compound & space group & method & result \\
\hline
VNbO$_{5}$ & Cm & DFT-PBEsol & cell volume (14 atoms) 181.2 Å³ \\
Ag2B2CTm & #139 & DFT-PBE & cell volume 168.4 Å³; number of formula units Z 2 \\
PdCoSr$_{3}$O$_{5}$ & C222$_{1}$ & r²SCAN+U & cell volume 624.8 Å³; number of formula units Z 4 \\
AlBAs$_{2}$ & P-6m2 & DFT (LDA) & cell volume 85.31 Å³; number of atoms in the cell 4 \\
ScPd2Cd & Fm-3m & DFT-PBEsol & cell volume (Z = 4) 269.8 Å³; volume per atom 16.86 Å³ \\
Sn$_{6}$Si$_{3}$C & I-4m2 & DFT-PBEsol & cell volume (Z = 2) 515.3 Å³; volume per atom 25.76 Å³ \\
ULi$_{2}$F$_{8}$ & I4/mmm & LDA+U+SOC & cell volume (Z = 2) 252.4 Å³ \\
Hf2CAs & P63/mmc & TPSS & cell volume (Z = 2) 126.4 Å³; volume per atom 15.80 Å³ \\